We ran r2SCAN meta-GGA on cubic BaSrMgTeO6 in F-43m, #216 and found that its density is 6.05 g/cm³, its energy above competing phases is 11 meV/atom and its cohesive energy is 5.01 eV/atom.
When cubic SrYAgSn in F-43m, #216 is calculated with r2SCAN meta-GGA, the states at the Fermi level per eV per atom of its element (Sr 4d) is 0.49, the states at the Fermi level per eV per atom of its element (Y 4d) is 0.76, the states at the Fermi level per eV per atom of its element (Ag 4d) is 0.020, the states at the Fermi level per eV per atom of its element (Sn 5s) is 0.014 and the states at the Fermi level per eV per atom of its element (Sn 5p) is 0.089.
We ran MN15-L on tetragonal MgAu5As in P4/mmm, #123 (remark: doubtful) and found that its density of states within about 0.2 eV of the Fermi level is 0.297 states/eV per atom.
When tetragonal Y2RhAu in P4/mmm, #123 is calculated with r2SCAN meta-GGA, the shear modulus is 32.4 GPa, the Young's modulus is 88.0 GPa, the Poisson ratio is 0.36, the density is 9.22 g/cm³, the hydrostatic bulk modulus is 104 GPa and the universal anisotropy index is 0.03.
We ran r2SCAN meta-GGA on hexagonal PtIn6Ge2 in P-62m, #189 and found that its absorption of a small sphere in water (400 to 700 nm) is 8.4 μm²/μm³ and its absorption of a small sphere in water (700 to 1350 nm) is 2.0 μm²/μm³.
We ran r2SCAN with HSE06 band edges on the N(Se) defect in monoclinic Ba2B4Se13 in P2_1/c, #14 (4e site at (0.09, 0.12, 0.49), most favorable growth conditions for the defect) and found that its formation energy with Fermi level at valence band top (charge +1) is 2.61 eV, its formation energy with Fermi level at valence band top (charge 0) is 3.00 eV and its formation energy with Fermi level at valence band top (charge -1) is 3.95 eV.
When the Mg(i) defect in diamond-cubic Ge in Fd-3m, #227 (at the chemical potential limit most favorable to the defect) is calculated with r2SCAN with HSE06 band edges (remark: further charges may be stable), the formation energy with Fermi level at valence band top (charge +2) is 1.74 eV, the formation energy with Fermi level at valence band top (charge +1) is 2.50 eV and the formation energy with Fermi level at valence band top (charge 0) is 3.26 eV.
When Pd(111) on Ga2O3(01−12) (corundum structure) is calculated with r2SCAN+rVV10 (remark: this method failed a lab check: a work of adhesion's change between two substrates), the work of separation is 1.61 J/m², the work of adhesion (at most twice the metal's surface energy) is 1.61 J/m² and the contact angle is 98.4 degrees.
When a neutral Te vacancy (site 2 of 2) in a sheet of Mo5Se8Te2 (30-atom cell, from the pure elements) is calculated with DFT (PBEsol), the defect formation energy is 2.22 eV.
We ran DFT (PBEsol) on the (001) surface of TiBi4 in C2/c (6.8 Å film) and found that its surface electron affinity is 4.31 eV.
We ran r2SCAN + SOC on trigonal ordered Mg0.8Cd0.2Te in P3m1, #156 and found that its undoped Seebeck coefficient (900 K) is -604 μV/K.
We ran DFT (PBEsol) on the (100) surface of LaCuNiGe2 in I-4m2 (6.3 Å film) (remark: doubtful) and found that its density of states within about 0.2 eV of the Fermi level is 0.680 states/eV per atom.
When tetragonal AuHg2AlSe4 in I-42m, #121 is calculated with r2SCAN meta-GGA, the theoretical band gap is 0.00 eV.
When a (101) film of Fe3Pt2Pd (about 10 Å thick ({301} on the underlying tetragonal axes), with Mn for the outermost Pt) is calculated with r2SCAN meta-GGA, the density of states within about 0.2 eV of the Fermi level is 0.647 states/eV per atom, the spin polarisation near the Fermi level is -54.89 % and the largest spin moment on one atom is 4.067 μB.
When Y(HCO2)3 in R3m is calculated with r2SCAN meta-GGA, the r2SCAN gap without the coupling is 4.56 eV.
When monoclinic K3Sc3Te5Se in Cm, #8 is calculated with TM, the energy of formation is -1.37 eV/atom.
When CaSO4 in P6422 is calculated with r2SCAN meta-GGA (remark: signs depend on the cell's orientation), the ions' part of the Pockels coefficient (r41) is -0.14 pm/V.
When wurtzite-derived Zn2PN3(100) with an orthorhombic AlGaN2(100) [wurtzite (11-20)] overlayer is calculated with r2SCAN+rVV10, the work of separation is 4.14 J/m², the shortest distance across is 1.94 Å and the interface dipole is 0.730 eV.
We ran r2SCAN meta-GGA on Y2C2Te in C2/c (remark: metallic, and in good metals electrons carry most of the heat) and found that its bulk over shear modulus is 2.01, its longitudinal sound speed is 4.88 km/s, its transverse sound speed is 2.67 km/s, its mean sound speed is 2.98 km/s, its Debye temperature is 325 K and its minimum lattice thermal conductivity is 0.77 W/(m K).
When MgIn2SeSTe2 in P1 is calculated with HSE06 hybrid DFT, the theoretical smallest direct gap is 1.918 eV.
When orthorhombic MgVO3 in Cmcm, #63 (ε_biax = +2.4% in the (100) plane) is calculated with TASK, the net moment is 0.20 μB/atom.
We ran r2SCAN meta-GGA on tetragonal LaCu2Ge2 in I4/mmm, #139 and found that its phonon-limited resistivity at 300 K is 15.0 μΩ cm.
We ran r2SCAN meta-GGA on monoclinic LaCoGa in C2/m, #12 and found that its field gradient Vzz (La) is 8.53 ×10²¹ V/m², its field gradient's asymmetry (La) is 0.88, its quadrupole coupling size (La) is 42.5 MHz, its highest NQR line (La) is 8.35 MHz, its field gradient Vzz (Co) is 8.89 ×10²¹ V/m² and its field gradient's asymmetry (Co) is 0.30.
We ran r2SCAN+rVV10 with HSE06 band edges on Ag(111)/BaF2(110) (fluorite structure) and found that its electron barrier is 4.20 eV.
We ran r2SCAN+U+rVV10 on monoclinic MnGa2I4Br4 in C2/m, #12 and found that its Neel temperature is 1.9 K, its mean field temperature is 2.6 K, its Curie Weiss temperature is -2.3 K, its magnon bandwidth is 0.28 meV, its fastest magnon speed is 0.20 km/s and its slowest magnon speed is 0.15 km/s.
When C54 TiSi2 (temperature: 300 K) is calculated with r2SCAN meta-GGA, the median free path (heat carriers) is 37 nm, the median speed (heat carriers) is 4.0 km/s and the median lifetime (heat carriers) is 9.7 ps.
When monoclinic Ga8O5(BO4)(BO3)3 in Cm, #8 is calculated with r2SCAN meta-GGA, the mean electron mass is 0.43 m_e.
When electrons in CuAlSiSe4 in I-4 is calculated with HSE06 + SOC, the Seebeck coefficient at 600 K (doping 1e+18 per cm³) is -636 μV/K, the Seebeck coefficient at 600 K (doping 1e+19 per cm³) is -438 μV/K, the Seebeck coefficient at 600 K (doping 1e+20 per cm³) is -244 μV/K and the Seebeck coefficient at 600 K (doping 1e+21 per cm³) is -100 μV/K.
We ran DFT (PBEsol) on rhombohedral ordered KTa0.5Nb0.5O3 in R3m, #160 (1/1 superlattice) (remark: doubtful: two programs disagree under PBEsol) and found that its mean electron mass is 0.47 m_e.
When cubic Cs2RbIrBr6 in Fm-3m, #225 is calculated with r2SCAN+rVV10, the energy above hull is 34 meV/atom, the cohesive energy is 3.25 eV/atom, the density is 4.76 g/cm³ and the formation energy with spin-orbit coupling is -1.365 eV/atom.
When orthorhombic Mg3Ti2O7 in Cmc2_1, #36 is calculated with r2SCAN meta-GGA (remark: signs depend on the cell's orientation), the Pockels coefficient (r33) is 28.9 pm/V, the Pockels coefficient (r42) is 14.1 pm/V, the Pockels coefficient (r23) is 11.0 pm/V, the Pockels coefficient (r13) is 4.89 pm/V and the Pockels coefficient (r51) is 0.81 pm/V.
We ran r2SCAN meta-GGA on hexagonal Mg3Ag3AuZn2 in P-62m, #189 and found that its volume is 17.1 Å³/atom.